Simulation summary

compound, space group, theory, cell volume V [Å³], number of formula units Z
FeMnGe, P6_3/mmc, DFT-LDA, 68.25, 2
cubic Pb2ScTaO6, Fm-3m, PW91, 548.2, 4